Calculated properties

## Y2PdSi3 (Imm2)
r²SCAN results
imaginary part of the dielectric constant due to interband transitions at 0.5 eV: 29
imaginary part of the dielectric constant due to interband transitions at 0.75 eV: 21
imaginary part of the dielectric constant due to interband transitions at 1 eV: 26
imaginary part of the dielectric constant due to interband transitions at 1.25 eV: 28
imaginary part of the dielectric constant due to interband transitions at 1.5 eV: 23
imaginary part of the dielectric constant due to interband transitions at 2 eV: 14